Calculated properties

DFT (r2SCAN) predicts that CsNpSbO6 (space group Imma) has an electron effective mass along b of 0.98 m₀, an a-axis electron effective mass of 1.0 m₀ and an electron m* (∥ c) of 1.1 m₀.